First-principles data

compound	symmetry	theory	result
Al2GeSe	I-42d	DFT (r2SCAN)	temperature coefficient of the band gap at 300 K -0.49 meV/K; band gap ZPR -86 meV; total bandgap shift (zero-point + thermal) at 300 K -186 meV; change in band gap from 0 to 300 K -100 meV; isotropic average of the electronic dielectric tensor 9.20
BeCdSn2P4	No. 82	DFT (r2SCAN)	temperature coefficient of the band gap at 300 K -0.35 meV/K; band gap ZPR -76 meV; total bandgap shift (zero-point + thermal) at 300 K -144 meV; change in band gap from 0 to 300 K -68 meV; isotropic average of the electronic dielectric tensor 10.30
C-type lutetium pyrosilicate	-	DFT (r2SCAN)	thermal expansion contribution to the band gap temperature coefficient at 300 K -0.07 meV/K; lattice expansion contribution to the zero-point renormalization of the band gap -20 meV; implicit (lattice dilation) shift of Eg at 300 K from its static-lattice value -32 meV
chalcopyrite-ordered Ga2SbAs	-	DFT (r2SCAN)	constant-volume temperature coefficient of the bandgap at 300 K -0.21 meV/K; fixed-lattice el-ph contribution to ΔEg(ZPR) -24 meV; vibrational correction to the static bandgap at 300 K without lattice expansion -71 meV
Ga3AlO6	No. 148	DFT (r2SCAN)	temperature coefficient of the band gap at 300 K -0.86 meV/K; band gap ZPR -619 meV; total bandgap shift (zero-point + thermal) at 300 K -742 meV; change in band gap from 0 to 300 K -123 meV; isotropic average of the electronic dielectric tensor 3.70
sulvanite Cu3NbTe4	No. 215	DFT (r2SCAN)	temperature coefficient of the band gap at 300 K -0.17 meV/K; band gap ZPR -14 meV; total bandgap shift (zero-point + thermal) at 300 K -53 meV; change in band gap from 0 to 300 K -39 meV; isotropic average of the electronic dielectric tensor 9.40